Task: estimate the r²SCAN+rVV10 result for AuSbTe₂ (R-3m).
Answer: density of states at the Fermi energy 0.32 per eV per atom

Task: estimate the r2SCAN result for BaIn₈ (I4/mmm).
Answer: density of states at the Fermi energy 0.42 per eV per atom

Task: estimate the r2SCAN result for Mg₁₂RhZn₆ (R-3).
Answer: density of states at the Fermi energy 0.32 per eV per atom

Q: What does r2SCAN give for Ti₃MnRh₂Ga₃ (P-62m)?
A: The density of states at the Fermi energy is 0.49 per eV per atom.

Q: What does r2SCAN give for LiBa3Os2O9 (P63/mmc)?
A: The density of states at the Fermi energy is 0.30 per eV per atom.

Q: What does r2SCAN give for Mg5PdPt4 (P4/mmm)?
A: The density of states at the Fermi energy is 0.19 per eV per atom.

Task: estimate the r2SCAN result for W₄Al₁₇ (C2/c).
Answer: density of states at the Fermi energy 0.23 per eV per atom

Task: estimate the r2SCAN result for V₂MoCr₂ (R-3m).
Answer: density of states at the Fermi energy 0.57 per eV per atom

Task: estimate the r2SCAN result for LiSc2MgHg4 (R-3m).
Answer: density of states at the Fermi energy 0.36 per eV per atom

Task: estimate the r2SCAN result for VPd₈Al₂ (C2/m).
Answer: density of states at the Fermi energy 0.44 per eV per atom

Q: What does r2SCAN give for Cu₅AgAu₆ (Immm)?
A: The density of states at the Fermi energy is 0.29 per eV per atom.

Task: estimate the r²SCAN+rVV10 result for K₂UZr₂Se₆ (C2/m).
Answer: density of states at the Fermi energy 0.35 per eV per atom

Q: What does r2SCAN give for Y₂Ir₃AlSi₄ (P-4m2)?
A: The density of states at the Fermi energy is 0.45 per eV per atom.

Task: estimate the r2SCAN result for MoNiSi (Pnma).
Answer: density of states at the Fermi energy 0.55 per eV per atom

Task: estimate the r2SCAN result for MgAg9In2 (P4/mmm).
Answer: density of states at the Fermi energy 0.26 per eV per atom

Q: What does r2SCAN give for BaSr₂CaPt (P4/mmm)?
A: The density of states at the Fermi energy is 0.65 per eV per atom.

Q: What does r2SCAN give for MgCu2-type BaPt₂?
A: The density of states at the Fermi energy is 0.46 per eV per atom.

Task: estimate the r2SCAN result for Sc₄BiAs₂ (Cmcm).
Answer: density of states at the Fermi energy 0.60 per eV per atom

Task: estimate the r2SCAN result for NiCu5Zn (Cm).
Answer: density of states at the Fermi energy 0.37 per eV per atom

Q: What does r2SCAN give for Sc6CO3N2 (C2/m)?
A: The density of states at the Fermi energy is 0.22 per eV per atom.

Task: estimate the r2SCAN result for Ir₂NiGa (Fm-3m).
Answer: density of states at the Fermi energy 0.74 per eV per atom

Q: What does r²SCAN+rVV10 give for Rb₂TlNpSe₄ (P2/m)?
A: The density of states at the Fermi energy is 0.24 per eV per atom.

Task: estimate the r2SCAN result for Ca₄FeSn₈ (Pmm2).
Answer: density of states at the Fermi energy 0.55 per eV per atom

Q: What does r2SCAN give for CaIrAl₅ (P4/mmm)?
A: The density of states at the Fermi energy is 0.28 per eV per atom.